We ran RPA+ on r2SCAN's orbitals on argon diffusing interstitially in diamond-cubic Si (neutral) and found that its Em (3D) is 1.28 eV. When sulfur diffusing interstitially in 3C-SiC (neutral) is calculated with r2SCAN meta-GGA (remark: r2SCAN's barrier changed by +0.32 eV from the smaller supercell to the larger, so it may not be converged in the cell's size), the Em (3D) is 1.29 eV. When N migration by the vacancy mechanism in AlN (wurtzite, charge +3) is calculated with r2SCAN meta-GGA (remark: not checked against measurements), the single-hop diffusion barrier at the second-shortest hop distance of 3.11 Å is 3.15 eV. When W migration by the interstitial mechanism in GeO2 (P42/mnm) (rutile, charge +6) is calculated with HSE06 hybrid DFT (remark: r2SCAN's barrier changed by -0.87 eV from the smaller supercell to the larger, so it may not be converged in the cell's size; In r2SCAN a form with the displaced host atom further from the guest, or the host further rearranged, lies up to 0.9 eV below the lowest compact form), the migration barrier along [0 0 1] is 1.82 eV. When N migration by the vacancy mechanism in SnO (tetragonal, on O's site, paired with a vacancy of O, charge +1) is calculated with CCSD(T) embedded in RPA+ (remark: this method missed its lab check), the barrier height for (0 0 1) in-plane migration is 1.14 eV. When copper diffusing interstitially in wurtzite ZnO (+1 charge state) is calculated with HSE06 hybrid DFT, the migration energy for two-dimensional diffusion in the (0 0 1) plane is 0.34 eV. When zinc diffusion via vacancies in CdZn₄Se₅ (I4̄m2) (ion charge: 2, path: the easiest) is calculated with r2SCAN on a learned potential's paths, the migration energy barrier is 1.19 eV. We ran r2SCAN meta-GGA on F migration by the interstitial mechanism in W (Im-3m) (bcc) and found that its Em (3D) is 0.36 eV. We ran CCSD(T) embedded in RPA+ on Zn migration by the interstitial mechanism in BN (zinc-blende, charge +2) (remark: this method missed its lab check) and found that its Em (3D) is 1.58 eV. We ran RPA+ on r2SCAN's orbitals on Zr migration by the interstitial mechanism in C (diamond-cubic, charge 0) (remark: r2SCAN's barrier changed by +0.37 eV from the smaller supercell to the larger, so it may not be converged in the cell's size) and found that its Em (3D) is 3.24 eV. When F migration by the vacancy mechanism in In2O3 (bixbyite, on O's site, paired with a vacancy of O, charge +1) is calculated with r2SCAN meta-GGA (remark: r2SCAN's barrier changed by -0.48 eV from the smaller supercell to the larger, so it may not be converged in the cell's size; The final single points moved r2SCAN's barrier by +0.17 eV, so it depends on the k-points, or on which electronic state a run finds; At the lowest form or the saddle a carrier is only weakly bound, and spreads over much of the supercell; this method missed its lab check), the Em (3D) is 1.38 eV. When O migration by the vacancy mechanism in Gd3Sc5O12 (Ia-3d) (charge: -2, path: the easiest) is calculated with r2SCAN on a learned potential's paths, the migration energy barrier is 0.29 eV. When lithium diffusing interstitially in polar orthorhombic HfO₂ (+1 charge state) is calculated with HSE06 hybrid DFT (remark: this method missed its lab check), the migration barrier along [0 0 1] is 1.17 eV. When Ni (Fm-3m) is measured, the activation energy of diffusion is 287 kJ/mol (for Pt, dilute). We ran r2SCAN meta-GGA on vacancy-mediated platinum diffusion on the nickel sublattice in fcc Ni and found that its Em (3D) is 1.54 eV, its highest TS energy among impurity hops is 1.54 eV, its Qd is 2.91 eV, its vacancy formation energy (Evf) is 1.52 eV and its impurity-vacancy binding energy (positive for attraction) is 0.15 eV. We ran r2SCAN meta-GGA on Pt migration by the interstitial mechanism in Cu2O (Pn-3m) (cuprite, charge 0) (remark: The lowest form's or the saddle's largest moves, in the smaller cell and then in HSE06, add up to over 0.8 Å, so HSE06's value is less sure) and found that its Em (3D) is 0.54 eV. We ran RPA+ on HSE06's orbitals on vacancy-mediated selenium diffusion on the arsenic sublattice in zinc-blende GaAs (+2 charge state) (remark: The guest and the vacancy have formal charges of one sign, so they may repel, and be kept together only by the definition; The program warned of gap_may_close; this method missed its lab check) and found that its Em (3D) is 2.35 eV.